First-principles data

r²SCAN predicts that tetragonal Ga4CuPd3Sr2 in P-4m2 has a strontium 4d density of states at the Fermi energy per eV per strontium atom of 0.47, a palladium 4d density of states at the Fermi energy per eV per palladium atom of 0.22, a copper 3d density of states at the Fermi energy per eV per copper atom of 0.11, a gallium 4s density of states at the Fermi energy per eV per gallium atom of 0.066 and a gallium 4p density of states at the Fermi energy per eV per gallium atom of 0.59.
r²SCAN predicts that orthorhombic Rh5Zr6Mg in Immm has a zirconium 4d density of states at the Fermi energy per eV per zirconium atom of 0.73 and a rhodium 4d density of states at the Fermi energy per eV per rhodium atom of 0.42.
r²SCAN predicts that Ni6IrCu2 in C2/m has a nickel 3d density of states at the Fermi energy per eV per nickel atom of 1.27, an iridium 5d density of states at the Fermi energy per eV per iridium atom of 0.90 and a copper 3d density of states at the Fermi energy per eV per copper atom of 0.25.
r²SCAN gives tetragonal GaFePt2 in P4/mmm a platinum 5d density of states at the Fermi energy per eV per platinum atom of 0.26, an iron 3d density of states at the Fermi energy per eV per iron atom of 1.01, a gallium 4s density of states at the Fermi energy per eV per gallium atom of 0.11 and a gallium 4p density of states at the Fermi energy per eV per gallium atom of 0.15.
r²SCAN+rVV10 gives BaAg2AlTe4 in I-42m a silver 4d density of states at the Fermi energy per eV per silver atom of 0.24, a barium 5d density of states at the Fermi energy per eV per barium atom of 0.095, an aluminum 3p density of states at the Fermi energy per eV per aluminum atom of 0.067, a tellurium 5s density of states at the Fermi energy per eV per tellurium atom of 0.013 and a tellurium 5p density of states at the Fermi energy per eV per tellurium atom of 0.59.
r²SCAN gives Mg2Ag5 in C2/c a silver 4d density of states at the Fermi energy per eV per silver atom of 0.030.
r²SCAN predicts that orthorhombic Cu2Pt2Pd in Cmmm has a palladium 4d density of states at the Fermi energy per eV per palladium atom of 0.58, a platinum 5d density of states at the Fermi energy per eV per platinum atom of 0.95 and a copper 3d density of states at the Fermi energy per eV per copper atom of 0.33.
r²SCAN gives orthorhombic MgSc8 in Fmmm a scandium 3d density of states at the Fermi energy per eV per scandium atom of 0.68.
r²SCAN predicts that Na2IrO3 in C2/m has an iridium 5d density of states at the Fermi energy per eV per iridium atom of 0.41 and an oxygen 2p density of states at the Fermi energy per eV per oxygen atom of 0.079.
r²SCAN predicts that tetragonal Al8Mn4Ho in I4/mmm has a holmium 5d density of states at the Fermi energy per eV per holmium atom of 0.28, a manganese 3d density of states at the Fermi energy per eV per manganese atom of 0.51 and an aluminum 3p density of states at the Fermi energy per eV per aluminum atom of 0.12.
r²SCAN gives monoclinic Cu2Mg3La2 in C2/m a lanthanum 5d density of states at the Fermi energy per eV per lanthanum atom of 0.98, a lanthanum 4f density of states at the Fermi energy per eV per lanthanum atom of 0.093 and a copper 3d density of states at the Fermi energy per eV per copper atom of 0.067.
r²SCAN gives rhombohedral Sn2Au3Ca2 in R-3m a calcium 3d density of states at the Fermi energy per eV per calcium atom of 0.29, a gold 5d density of states at the Fermi energy per eV per gold atom of 0.088, a tin 5s density of states at the Fermi energy per eV per tin atom of 0.029 and a tin 5p density of states at the Fermi energy per eV per tin atom of 0.50.
r²SCAN gives tetragonal Zn9AgCo2 in P4/mmm a cobalt 3d density of states at the Fermi energy per eV per cobalt atom of 0.77, a silver 4d density of states at the Fermi energy per eV per silver atom of 0.026 and a zinc 3d density of states at the Fermi energy per eV per zinc atom of 0.006.
r²SCAN predicts that hexagonal GaFe3Zr2 in P6_3/mmc has a zirconium 4d density of states at the Fermi energy per eV per zirconium atom of 0.94, an iron 3d density of states at the Fermi energy per eV per iron atom of 0.64, a gallium 4s density of states at the Fermi energy per eV per gallium atom of 0.049 and a gallium 4p density of states at the Fermi energy per eV per gallium atom of 0.26.
r²SCAN gives rhombohedral Ti2PTe in R3m a titanium 3d density of states at the Fermi energy per eV per titanium atom of 1.15, a phosphorus 3p density of states at the Fermi energy per eV per phosphorus atom of 0.056, a tellurium 5s density of states at the Fermi energy per eV per tellurium atom of 0.017 and a tellurium 5p density of states at the Fermi energy per eV per tellurium atom of 0.11.
r²SCAN gives tetragonal Bi2InPd5 in I4/mmm a palladium 4d density of states at the Fermi energy per eV per palladium atom of 0.24, an indium 5s density of states at the Fermi energy per eV per indium atom of 0.11, an indium 5p density of states at the Fermi energy per eV per indium atom of 0.23, a bismuth 6s density of states at the Fermi energy per eV per bismuth atom of 0.040 and a bismuth 6p density of states at the Fermi energy per eV per bismuth atom of 0.37.
r²SCAN predicts that tetragonal AgMgLaCa in P4mm has a calcium 3d density of states at the Fermi energy per eV per calcium atom of 0.59, a lanthanum 5d density of states at the Fermi energy per eV per lanthanum atom of 1.31, a lanthanum 4f density of states at the Fermi energy per eV per lanthanum atom of 0.11 and a silver 4d density of states at the Fermi energy per eV per silver atom of 0.039.
r²SCAN gives rhombohedral MoAg6F12 in R-3 a silver 4d density of states at the Fermi energy per eV per silver atom of 0.55, a molybdenum 4d density of states at the Fermi energy per eV per molybdenum atom of 1.63 and a fluorine 2p density of states at the Fermi energy per eV per fluorine atom of 0.17.
r²SCAN predicts that tetragonal Rh2CaSiP in I4mm has a calcium 3d density of states at the Fermi energy per eV per calcium atom of 0.32, a rhodium 4d density of states at the Fermi energy per eV per rhodium atom of 0.74, a silicon 3p density of states at the Fermi energy per eV per silicon atom of 0.25 and a phosphorus 3p density of states at the Fermi energy per eV per phosphorus atom of 0.43.
r²SCAN predicts that ScNiSn2 in Cmcm has a scandium 3d density of states at the Fermi energy per eV per scandium atom of 0.79, a nickel 3d density of states at the Fermi energy per eV per nickel atom of 0.38, a tin 5s density of states at the Fermi energy per eV per tin atom of 0.038 and a tin 5p density of states at the Fermi energy per eV per tin atom of 0.20.
r²SCAN predicts that trigonal CuNi in P-3m1 has a nickel 3d density of states at the Fermi energy per eV per nickel atom of 1.32 and a copper 3d density of states at the Fermi energy per eV per copper atom of 0.15.
r²SCAN gives cubic NiFe4W in F-43m a tungsten 5d density of states at the Fermi energy per eV per tungsten atom of 0.64, an iron 3d density of states at the Fermi energy per eV per iron atom of 0.81 and a nickel 3d density of states at the Fermi energy per eV per nickel atom of 0.93.
r²SCAN predicts that tetragonal Sn2Ni2La in P4/nmm has a lanthanum 5d density of states at the Fermi energy per eV per lanthanum atom of 0.78, a lanthanum 4f density of states at the Fermi energy per eV per lanthanum atom of 0.090, a nickel 3d density of states at the Fermi energy per eV per nickel atom of 0.62, a tin 5s density of states at the Fermi energy per eV per tin atom of 0.036 and a tin 5p density of states at the Fermi energy per eV per tin atom of 0.39.
r²SCAN predicts that monoclinic Fe2Y5 in C2/c has an yttrium 4d density of states at the Fermi energy per eV per yttrium atom of 1.01 and an iron 3d density of states at the Fermi energy per eV per iron atom of 0.79.